Calculated properties

- Cu2Ta4O11 (copper tantalum oxide) [No. 15], compare: mixture: DFT (LDA) DFT-LDA atomic volume 11.92 Å^3/atom, LDA formation energy -2.670 eV/atom